DFT results

Formula; Symmetry; Functional; Result
TiAuZn; P6̄2m; r²SCAN; "maximum ρλ over the transport axes 76.6 ×10⁻¹⁶ Ω m²; spin polarization P of the electric current -4 %"
YMgAu₂Al₂; P3̄m1; r²SCAN; maximum ρλ over the transport axes 16.3 ×10⁻¹⁶ Ω m²
Ta₁₀Ge₆C; P3̄1m; r²SCAN; maximum ρλ over the transport axes 18.2 ×10⁻¹⁶ Ω m²
LaRhZn₂; Cmcm; r²SCAN; maximum ρλ over the transport axes 30.5 ×10⁻¹⁶ Ω m²
HoNiSi₂; Cmcm; r²SCAN; maximum ρλ over the transport axes 21.2 ×10⁻¹⁶ Ω m²
HgTaS2; R-3m; r2SCAN+rVV10; maximum ρλ over the transport axes 52.1 ×10⁻¹⁶ Ω m²
LaZn₂Al; Amm2; r²SCAN; maximum ρλ over the transport axes 40.2 ×10⁻¹⁶ Ω m²
MnScIrO₆; P3̄1c; r2SCAN+U; "maximum ρλ over the transport axes 46.4 ×10⁻¹⁶ Ω m²; spin polarization P of the electric current 100 %"
SrGaGe₃; P2₁/m; r²SCAN; maximum ρλ over the transport axes 37.9 ×10⁻¹⁶ Ω m²
Sc2Ir2GaAl3; Cm; r²SCAN; maximum ρλ over the transport axes 15.2 ×10⁻¹⁶ Ω m²
Ca₆PdAg₃; P2₁/m; r²SCAN; maximum ρλ over the transport axes 30.8 ×10⁻¹⁶ Ω m²
ordered CuSe₁.₅S₀.₅; Pm; r²SCAN; maximum ρλ over the transport axes 17.0 ×10⁻¹⁶ Ω m²
LaSc₂Zn₉; R3̄m; r²SCAN; maximum ρλ over the transport axes 14.7 ×10⁻¹⁶ Ω m²
DyAu2Si2; I4/mmm; r²SCAN; maximum ρλ over the transport axes 18.1 ×10⁻¹⁶ Ω m²
CaPt₃P; P4/nmm; r²SCAN; maximum ρλ over the transport axes 21.8 ×10⁻¹⁶ Ω m²
YSc₄S₅; Immm; r²SCAN; maximum ρλ over the transport axes 10.8 ×10⁻¹⁶ Ω m²
NaBa₂Ag₂; P4/mbm; r²SCAN; maximum ρλ over the transport axes 29.4 ×10⁻¹⁶ Ω m²
Zr₂Mo₄C₃As₃; C2/c; r²SCAN; maximum ρλ over the transport axes 29.3 ×10⁻¹⁶ Ω m²
ScTiAl₂; P4/mmm; r²SCAN; maximum ρλ over the transport axes 33.9 ×10⁻¹⁶ Ω m²
Co₃Al₂Si; P4/mmm; r²SCAN; "maximum ρλ over the transport axes 17.0 ×10⁻¹⁶ Ω m²; spin polarization P of the electric current 40 %"
ZrNbRu2; P4/mmm; r²SCAN; "maximum ρλ over the transport axes 11.0 ×10⁻¹⁶ Ω m²; spin polarization P of the electric current 6 %"
Co3Al2Si3; P-1; r²SCAN; "maximum ρλ over the transport axes 40.1 ×10⁻¹⁶ Ω m²; spin polarization P of the electric current 73 %"
Sr2Pd3In; R-3m; r²SCAN; maximum ρλ over the transport axes 20.9 ×10⁻¹⁶ Ω m²
La₃Ni₂Ga₄; C2/m; r²SCAN; maximum ρλ over the transport axes 32.8 ×10⁻¹⁶ Ω m²
CaCuZn3; Cmcm; r²SCAN; maximum ρλ over the transport axes 15.8 ×10⁻¹⁶ Ω m²
Sr2Pd5Ag12; R-3m; r²SCAN; maximum ρλ over the transport axes 20.0 ×10⁻¹⁶ Ω m²
Ba₄NiAu; C2/c; r²SCAN; maximum ρλ over the transport axes 54.0 ×10⁻¹⁶ Ω m²
Ba₂In₂Bi₂As; C2/m; r2SCAN+rVV10; maximum ρλ over the transport axes 349 ×10⁻¹⁶ Ω m²
Ag₂SbBr₆; Pnnm; r2SCAN+rVV10; maximum ρλ over the transport axes 78.5 ×10⁻¹⁶ Ω m²
Ni₆Pt; C2/m; r²SCAN; "maximum ρλ over the transport axes 7.73 ×10⁻¹⁶ Ω m²; spin polarization P of the electric current 41 %"
Ti20Si12C; P2/m; r²SCAN; maximum ρλ over the transport axes 36.8 ×10⁻¹⁶ Ω m²
Y8P3OS4; R-3m; r²SCAN; maximum ρλ over the transport axes 24.3 ×10⁻¹⁶ Ω m²